Simulation summary

* Sr4Cu2S3 (space group P-3m1): r2SCAN meta-GGA volume 25.9 Å³/atom
* cubic Cs2ScInBr6 (space group Fm-3m): r2SCAN+rVV10 density 4.04 g/cm³, energy above competing phases 39 meV/atom, cohesive energy 3.51 eV/atom
* orthorhombic P2S (space group Imm2): HSE06 hybrid DFT calculated least direct gap 2.19 eV
* monoclinic Rh2Pt4GeSi (space group Cm), ISPIN = 1: r2SCAN meta-GGA shear modulus 62 GPa, Young's modulus 170 GPa